{"formula": "triclinic LiSr2Mg2AlN4", "sg": "P1", "xc": "r2SCAN", "volume of the unit cell [Å³]": 405.3, "number of formula units Z": 3}
{"formula": "orthorhombic SrPd4Si", "sg": "Pnma", "xc": "r2SCAN", "volume of the unit cell [Å³]": 442.8, "number of atoms in the cell": 24, "volume per atom [Å³]": 18.45}
{"formula": "otavite (CdCO3)", "sg": "R-3c", "xc": "optB86b-vdW", "volume of the unit cell (hexagonal axes) [Å³]": 346.8, "number of formula units Z": 6, "volume per atom [Å³]": 11.56}
{"formula": "monoclinic NbVO4", "sg": "P2_1/c", "xc": "r2SCAN+U", "volume of the unit cell (Z = 4) [Å³]": 259.9}